First-principles data

- film of Sb(0001) on MnP-structured NiGe(111): r2SCAN+rVV10 work of separation W_sep 0.88 J/m^2, contact angle 0 degrees, film–substrate separation 2.01 angstrom
- CuPrSb2 (P4/nmm, no. 129), recoil-free γ-ray resonance absorption by antimony-121: r2SCAN average Mössbauer isomer shift (IS) referenced to InSb 0.16 mm/s
- ordered Cd0.5Zn0.5GeP2 (I-4, no. 82): r2SCAN elastic modulus c16 0.0 GPa
- Ba3MgO9Tc2 (P-3m1, no. 164): HSE06 calculated minimum direct band gap 1.38 eV
- H4NO2Sb (P2_1/c, no. 14): r2SCAN+rVV10 magnitude of e²qQ/h at the Sb site 534 MHz, highest nuclear quadrupole resonance frequency of antimony 154 MHz
- MgGeP2(001)/AlInAs2(001) [zincblende (100)] junction: r2SCAN+rVV10 with HSE06 band edges (remark: not checked against measurements) valence band offset ΔEv (positive if lower in AlInAs2) -0.53 eV, conduction band offset ΔEc (positive if lower in AlInAs2) 0.16 eV
- Cl6CsPuTl2 (P2_1/c, no. 14): r2SCAN+U magnitude of the Pu spin magnetic moment with spin-orbit coupling 4.55 μB, total spin magnetic moment with spin-orbit coupling 4.85 μB per formula unit
- LiPdAu2O4 (C2/m): r2SCAN interband part of Im ε(ω) at a photon energy of 0.5 eV 7.3, interband part of Im ε(ω) at a photon energy of 0.75 eV 5.6, interband part of Im ε(ω) at a photon energy of 1 eV 6.4, interband part of Im ε(ω) at a photon energy of 1.25 eV 7.6, interband part of Im ε(ω) at a photon energy of 1.5 eV 5.4, interband part of Im ε(ω) at a photon energy of 2 eV 7.1
- NiPd4Sb3Sr2 (P-4m2, no. 115): r2SCAN average atomic basin volume of strontium from Bader analysis 19.0 Å^3, average atomic basin volume of nickel from Bader analysis 16.6 Å^3, average atomic basin volume of palladium from Bader analysis 22.3 Å^3, average atomic basin volume of antimony from Bader analysis 25.6 Å^3
- AuSc2Si (Amm2, no. 38): r2SCAN unscreened intraband plasma energy 2.94 eV, smallest principal value of unscreened ħω_p 2.03 eV, lowest plasmon energy ħω_pl 13.98 eV, solar-weighted absorptance of an optically thick sample 46 %, luminous transmittance of a 10 nm thick film 26 %, spectral width of the hyperbolic regime 0.00 eV
- MnAlGe (manganese aluminum germanide) (Pnma, no. 62), evaluated at temperature T = 600 K: r2SCAN Λ_median of heat-carrying phonons 6.3 nm, thermal-conductivity-weighted median phonon group velocity 2.8 km/s, median heat-carrier lifetime 2.1 ps
- Bi3SbSe2Te4 (R3m, no. 160): HISS calculated energy band gap 1.02 eV
- Cs2F8Mg3 (C2/m, no. 12): r2SCAN E_above_hull 46 meV per atom, cohesive energy per atom 4.57 eV per atom, density 3.69 g cm⁻³
- Co3GaSc2 (P6_3/mmc, no. 194), temperature: 1600: PET-OMat difference between the highest and lowest coefficients of linear thermal expansion along the lattice axes over 300–1600 K, from molecular dynamics with a universal machine-learning interatomic potential 6.0 ppm/K
- Ti3Pd2Zn (P4mm): r2SCAN directionally averaged resistivity–mean free path product 14.62 10⁻¹⁶ Ω m², ab-plane ρ × λ 12.59 10⁻¹⁶ Ω m², ρλ product along [001] 21.57 10⁻¹⁶ Ω m²
- Co3FeO8 (Cc, no. 9): r2SCAN+U E_above_hull 206 meV per atom, density 5.09 g cm⁻³